Crystal; Space group; Method; Electron density of states mass [m_e]; Effective density of conduction states at 300 K [per cm³]; Distance to the next conduction band of its spin [eV]; Hole mass [m_e]; Hole density of states mass [m_e]; Effective density of valence states at 300 K [per cm³]
rhombohedral trinickel tellurate; R3; r2SCAN+U; 0.39; 6.1e+18; 1.40; 6.4; 12; 1e+21